Simulation summary

When hexagonal Dy8MnGa3 in P6_3mc, no. 186 is calculated with PBE, the unit cell volume is 604.8 Å³ and the number of formula units Z is 2.